BCl₁₄CsZr₆ (Cmce) / r²SCAN+rVV10 / volume of the conventional unit cell: 2094 Å³ / number of atoms in the cell: 88 / volume per atom: 23.79 Å³
N₅NbSc₄ (I4/m) / DFT (r2SCAN) / cell volume: 221.8 Å³ / number of formula units Z: 2
Pt₂RhZn (Cmmm) / DFT (PBEsol) / unit cell volume (Z = 2): 113.1 Å³
BiFO (R3̄m) / SevenNet-l3i5 (machine-learned potential) / unit cell volume (hexagonal axes): 287.4 Å³ / number of atoms in the cell: 18
Al₃Bi₄Ga₂P (R3m) / DFT (r2SCAN) / unit cell volume (hexagonal axes): 886.8 Å³ / number of atoms in the cell: 30
SrNb2O6 (C2/m) / AM05 / unit cell volume: 265.3 Å³ / number of formula units Z: 2
AsKO₈P₂ (P3̄) / DFT (r2SCAN) / unit cell volume (Z = 1): 156.4 Å³
CoSi₂Ta₂ (C2/m) / DFT (r2SCAN) / unit-cell volume (Z = 4): 277.8 Å³ / volume per atom: 13.89 Å³
TiPt2CoSi4 (Pm) / DFT (PBE) / conventional cell volume: 117.3 Å³ / number of atoms in the cell: 8
Tb2MnGe2 (C2/m) / DFT (PBE) / cell volume V (Z = 4): 420.0 Å³
Bi₂MnO₄ (P4/ncc) / PBE+U / unit cell volume (28 atoms): 470.4 Å³
Sr2CaH6 (Pnma) / DFT (r2SCAN) / volume of the unit cell (36 atoms): 497.5 Å³ / volume per atom: 13.82 Å³
zinc-blende AsGa / DFT (PBE) / volume of the conventional unit cell: 189.8 Å³ / number of formula units Z: 4
C₁₆H₂₂Br₆F₂N₂Sn (P1̄) / rVV10 / unit cell volume: 601.9 Å³ / number of atoms in the cell: 49
Sr2Ni2ScO4Cl2F (Cmcm) / r²SCAN+rVV10 / conventional cell volume (48 atoms): 704.6 Å³ / volume per atom: 14.68 Å³
Cu₂HfO₅ (P2₁) / DFT (r2SCAN) / conventional cell volume (16 atoms): 170.9 Å³
ScSe₂ (P1̄) / hybrid DFT (HSE06) / cell volume (Z = 2): 146.9 Å³
Al₄CuRu (R3̄m) / DFT (PBEsol) / unit-cell volume (hexagonal axes): 291.7 Å³ / number of atoms in the cell: 18
In₉La₁₁Ni₄ (Cmmm) / DFT (PBEsol) / cell volume V: 1247 Å³ / number of formula units Z: 2
NbWMoS6 (Cm) / r²SCAN+rVV10 / cell volume (18 atoms): 331.3 Å³
NdPt2 (Fd-3m) / optB88-vdW / cell volume: 475.7 Å³ / number of atoms in the cell: 24
Li₃O₃Rh (P3̄1c) / DFT (r2SCAN) / volume of the unit cell: 250.0 Å³ / number of formula units Z: 4
AgAl (I4₁/amd) / DFT (PBEsol) / cell volume (Z = 4): 130.0 Å³
AlCuSSe (I2₁2₁2₁) / r²SCANh / cell volume (16 atoms): 318.7 Å³
N₅Ta₂Ti₂Zr (Immm) / AM05 / volume of the conventional unit cell: 206.7 Å³ / number of atoms in the cell: 20
AsNb (I4₁md) / MS2 / volume of the unit cell (Z = 4): 139.0 Å³
LuAgO (P4/nmm) / HISS / unit cell volume (Z = 2): 107.4 Å³
Al₂Ga₂SSe₃ (P3m1) / PBE+D3(BJ) / unit cell volume: 379.6 Å³ / number of atoms in the cell: 16 / volume per atom: 23.73 Å³
Au₄Ga₂Mg₂Sr₃ (P3̄m1) / DFT (r2SCAN) / volume of the conventional unit cell (Z = 1): 281.5 Å³ / volume per atom: 25.59 Å³
Ge₆Y₅ (Cmcm) / r²SCAN+rVV10 / cell volume (44 atoms): 973.3 Å³
Gd₂O₅Ru (P2₁/c) / DFT (r2SCAN) / unit cell volume: 385.0 Å³ / number of atoms in the cell: 32
EuGe₂Sc₂ (I4/mmm) / DFT (PBE) / conventional cell volume: 237.5 Å³ / number of atoms in the cell: 10 / volume per atom: 23.75 Å³